First-principles data

Within r²SCAN+rVV10, TaMnTe4 in #12 is found to have a site moments (Mn) of 3.92 μB and a site moments (Ta) of 0.35 μB.
Within MACE-MPA-0 (machine-learned potential), Ru6CoCu in Pm-3 is found to have a lowest optical phonon at the zone centre (negative if imaginary) of -82.80 cm⁻¹.
ScZnRbBr6 in #149 was studied in r²SCAN+rVV10, where its mean electron mass equals 2.20 electron masses.
Within r2SCAN meta-GGA, Sc2SrS4 in #62 is found to have a compliances at 0 K (S11) of 9.71 1/TPa, a compliances at 0 K (S22) of 8.33 1/TPa, a compliances at 0 K (S33) of 9.20 1/TPa, a compliances at 0 K (S12) of -1.61 1/TPa, a compliances at 0 K (S13) of -2.77 1/TPa and a compliances at 0 K (S23) of -2.44 1/TPa.
MnGeO4 in #65 was studied in r²SCAN+U, where its mean electron mass equals 0.49 electron masses.
Pm on Ca's site in Ca2VO4Cl in Pbcm (site 4c at 0.12 0.25 0, in the growth that favours it most) was studied in r²SCAN with HSE06 band edges (remark: further charges may be stable), where its formation energy with Fermi level in mid gap equals -0.82 eV.
Within r2SCAN meta-GGA, α-EuB2O4 (remark: without LO-TO splitting) is found to have a top optical phonon of 1575 cm⁻¹.
Experiment gives ZnSiO3 (phase not stated) a formation enthalpy of -1260 kJ/mol (298 K). ZnSiO3 in #160 was studied in SCAN (remark: doubtful: it includes the strain energy of another functional's geometry), where its energy of formation equals -2.20 eV per atom.
NiRb3O2 in #92 was studied in r2SCAN meta-GGA, where its electron mass (in the ab plane) equals 4.1 m_e and its electron mass (along c) equals 14 m_e.
In3IrLa in #107 was studied in vdW-DF-C09, where its volume equals 24.0 Å³ per atom.
Within r2SCAN meta-GGA, Ga3AgSr in #107 is found to have an interband ε2 (3 eV) of 14 and an interband ε2 (5 eV) of 4.4.
Within r²SCAN+rVV10, Cs2U2S5 in Cmce is found to have a net moment of 0.00 μB per atom.
Cs4O2F3 in #15 was studied in HSE06 hybrid DFT, where its theoretical least direct gap equals 2.65 eV.
Within HSE06 + spin-orbit coupling, electrons in Cd5ZnO6 in C2/m is found to have a Seebeck coefficient at 600 K (doping 1e+18 per cm³) of -360 μV/K, a Seebeck coefficient at 600 K (doping 1e+19 per cm³) of -175 μV/K and a Seebeck coefficient at 600 K (doping 1e+20 per cm³) of -53 μV/K.
Within DFT (PBEsol), a neutral Sc vacancy (8-fold site) in Sc4NiCu3 in P4/mmm (32-atom cell, from the pure elements) is found to have a defect formation energy of 2.61 eV.
AlCoLa in #62 was studied in r2SCAN meta-GGA, where its states at the Fermi level per eV per atom of its element (La 5d) equals 0.57, its states at the Fermi level per eV per atom of its element (La 4f) equals 0.075, its states at the Fermi level per eV per atom of its element (Co 3d) equals 0.79 and its states at the Fermi level per eV per atom of its element (Al 3p) equals 0.37.
ZnCdSSe in Cm was studied in HSE06 hybrid DFT, where its highest zone-centre vibration of the computed cell equals 293.7 cm⁻¹ and its energy of mixing from Cd2SSe and Zn2SSe in the Cm structure equals 9.911 meV/atom.
Within r2SCAN meta-GGA, GaNiCoV in #119 is found to have a colour CIELAB (L*) of 79, a colour CIELAB (a*) of 0.00, a colour CIELAB (b*) of 4 and a colour CIELAB (C*) of 4.
Within r2SCAN meta-GGA, Sn3Rh2Zr3 in #189 is found to have a plasma frequency of 3.28 eV, a rms Fermi velocity of 3.78 ×10⁵ m/s, a resistivity times mean free path of 18.9 ×10⁻¹⁶ Ω m², a lowest plasma frequency of 2.79 eV, a highest plasma frequency of 4.09 eV and a resistivity times mean free path along best axis of 12.7 ×10⁻¹⁶ Ω m².
V6CP2 in C2/m was studied in r2SCAN meta-GGA, where its field gradient Vzz (C) equals 0.24 ×10²¹ V/m², its field gradient's asymmetry (C) equals 0.22, its field gradient Vzz (P) equals 2.10 ×10²¹ V/m² and its field gradient's asymmetry (P) equals 0.83.
Experiment gives RbHSO4 (P21/c) a refractive index of 1.473. RbHSO4 in #14 was studied in r2SCAN meta-GGA, where its electronic permittivity equals 2.21, its ionic permittivity equals 3.27, its refractive index equals 1.49, its birefringence equals 0.049, its reflectance below the gap equals 0.038 and its electronic polarisability equals 7.06 Å³ per formula unit.
Within r2SCAN meta-GGA, Bi2VZr6 in #189 is found to have a log moment slope with log volume of 4.97 and a hydrostatic bulk modulus of 95.8 GPa.
Within r2SCAN meta-GGA, Hf2PTe in #194 is found to have a width of hyperbolic range of 0.00 eV and a mean interband ε2 from 800 to 2500 nm of 25.
Within r2SCAN meta-GGA, Ca2PtGaO6 in R-3 (at 16 GPa) is found to have a volume of 10.4 Å³ per atom.
Within r²SCAN+rVV10, Ti2Si2O7 in #12 is found to have a shear modulus of 75 GPa and a Young's modulus of 198 GPa.
Within r²SCAN+rVV10+SOC, a neutral Pd vacancy (13-fold site) in Pd4GaAl3 in R3 (32-atom cell) is found to have a density of states within about 0.4 eV of the Fermi level of 0.277 states/eV per atom.
Within r2SCAN meta-GGA, the Ga6Co5(101) surface in #71 (terminated by a half layer of Co over 2 Ga) is found to have a surface energy of 1.73 J/m².
Within HSE06 hybrid DFT, WN2 in Fd-3m is found to have a theoretical band gap of 1.43 eV.
Ti11Ir4Zn9 in Cmmm was studied in r2SCAN meta-GGA, where its states at the Fermi level equals 0.44 per eV per atom.
AgPd5 in #65 was studied in r2SCAN meta-GGA, where its field gradient Vzz (Ag) equals -0.56 ×10²¹ V/m² and its field gradient's asymmetry (Ag) equals 0.51.
Within r2SCAN meta-GGA, Mg2Ag5Ga3 in P4/mmm is found to have a volume of 17.4 Å³ per atom.
Within r²SCAN+rVV10, Au(001) deposited on Nb2O5(100) (remark: this method failed a lab check: a work of adhesion's change between two substrates) is found to have a work of separation of 0.64 J/m², a work of adhesion (at most twice the metal's surface energy) of 0.64 J/m² and a contact angle of 123 degrees.